First-principles data

Q: What does r²SCAN+U shifted to the HSE06 gap give for Co₂Na₂F₇ [C2/m]?
A: The static index of refraction (electronic only) is 1.60, the electronic contribution to the dielectric constant is 2.56, the index of refraction n for 589 nm light is 1.85, the static electronic birefringence is 0.072, the optical anisotropy Δn (589 nm) is 0.274 and the photon energy at which the direct absorption coefficient reaches 1 μm⁻¹ is 2.16 eV.

Task: estimate the r²SCAN+rVV10 shifted to the HSE06 gap result for CaNTe [P2₁/c].
Answer: static index of refraction (electronic only) 2.19, electronic contribution to the dielectric constant 4.81, index of refraction n for 589 nm light 2.38, static electronic birefringence 0.101, optical anisotropy Δn (589 nm) 0.142 and photon energy at which the direct absorption coefficient reaches 1 μm⁻¹ 2.57 eV

Task: estimate the r²SCAN+rVV10 shifted to the HSE06 gap result for BaSr2CaS4 [P2/m].
Answer: static index of refraction (electronic only) 2.10, electronic contribution to the dielectric constant 4.42, index of refraction n for 589 nm light 2.19, static electronic birefringence 0.003, optical anisotropy Δn (589 nm) 0.005 and Abbe's number 17

Task: estimate the r²SCAN+rVV10 shifted to the HSE06 gap result for (H₃O)Na₃(UO₂)₂(SeO₃)₄·H₂O [P1̄].
Answer: static index of refraction (electronic only) 1.80, electronic contribution to the dielectric constant 3.24, index of refraction n for 589 nm light 1.84, static electronic birefringence 0.069, optical anisotropy Δn (589 nm) 0.060 and Abbe's number 28

Q: What does r²SCAN shifted to the HSE06 gap give for AgLiF₆ [R3̄]?
A: The static index of refraction (electronic only) is 1.99, the electronic contribution to the dielectric constant is 3.98, the index of refraction n for 589 nm light is 2.12, the static electronic birefringence is 0.028, the optical anisotropy Δn (589 nm) is 0.037 and the Abbe's number is 10.

Task: estimate the r²SCAN shifted to the HSE06 gap result for MgS [R3m].
Answer: static index of refraction (electronic only) 1.97, electronic contribution to the dielectric constant 3.87, index of refraction n for 589 nm light 2.02, static electronic birefringence 0.007, optical anisotropy Δn (589 nm) 0.008 and Abbe's number 25
Experiment gives MgS (Fm-3m) a refractive index of 2.268 (at 589 nm, 298 K). Experiment gives MgS (rock salt, Fm-3m) an electronic permittivity of 5.1.

Q: What does r²SCAN shifted to the HSE06 gap give for pyrochlore Hf₂Eu₂O₇?
A: The static index of refraction (electronic only) is 2.01, the electronic contribution to the dielectric constant is 4.06, the index of refraction n for 589 nm light is 2.07, the Abbe's number is 19, the photon energy at which the direct absorption coefficient reaches 1 μm⁻¹ is 3.19 eV and the computed excess of the optical onset over the energy gap is 0.23 eV.

Q: What does r²SCAN shifted to the HSE06 gap give for V₂TaCsO₈ [P2₁/m]?
A: The static index of refraction (electronic only) is 1.96, the electronic contribution to the dielectric constant is 3.83, the index of refraction n for 589 nm light is 2.02, the static electronic birefringence is 0.045, the optical anisotropy Δn (589 nm) is 0.046 and the Abbe's number is 21.

Q: What does r²SCAN shifted to the HSE06 gap give for ZrSr₄N₄ [P1̄]?
A: The static index of refraction (electronic only) is 2.35, the electronic contribution to the dielectric constant is 5.55, the index of refraction n for 589 nm light is 2.57, the static electronic birefringence is 0.061, the optical anisotropy Δn (589 nm) is 0.117 and the photon energy at which the direct absorption coefficient reaches 1 μm⁻¹ is 2.49 eV.

Q: What does r²SCAN shifted to the HSE06 gap give for CoAsTe [Pbca]?
A: The static index of refraction (electronic only) is 4.67, the electronic contribution to the dielectric constant is 21.8, the index of refraction n for 589 nm light is 5.45, the static electronic birefringence is 0.076, the optical anisotropy Δn (589 nm) is 0.427 and the photon energy at which the direct absorption coefficient reaches 1 μm⁻¹ is 0.82 eV.

Q: What does r²SCAN shifted to the HSE06 gap give for RuK₂O₄ [Pnma]?
A: The static index of refraction (electronic only) is 1.87, the electronic contribution to the dielectric constant is 3.48, the index of refraction n for 589 nm light is 1.95, the static electronic birefringence is 0.061, the optical anisotropy Δn (589 nm) is 0.069 and the photon energy at which the direct absorption coefficient reaches 1 μm⁻¹ is 2.69 eV.

Task: estimate the r²SCAN+U shifted to the HSE06 gap result for maricite-type FeNaPO₄.
Answer: static index of refraction (electronic only) 1.70, electronic contribution to the dielectric constant 2.88, index of refraction n for 589 nm light 1.71, static electronic birefringence 0.014, optical anisotropy Δn (589 nm) 0.015 and Abbe's number 53
As measured, it has a refractive index of 1.695 (maricite, at 589 nm).